Calculated properties

melt-quenched amorphous zirconium hafnium silicon oxide (Zr0.36Hf0.33Si0.31O2) | r2SCAN+rVV10 (remark: a learned potential made the glass) | density: 5.670 g/cm³ | Young's modulus: 102.639 GPa | mean coordination of the cations: 5.485 | mean bond length: 1.996 Å | formation energy: -3.431 eV/atom
TiMoN2 (space group P4/mmm, no. 123) | r2SCAN | density: 7.23 g/cm³ | energy above competing phases: 195 meV/atom | cohesive energy: 6.02 eV/atom | states at Fermi level: 0.47 per eV per atom
Ti13Si3 (space group Pmm2) | r2SCAN | density: 4.59 g/cm³
Ti5Zn2Al (space group P4/mmm) | r2SCAN | density: 5.11 g/cm³ | energy above competing phases: 31 meV/atom | cohesive energy: 3.99 eV/atom | states at Fermi level: 0.55 per eV per atom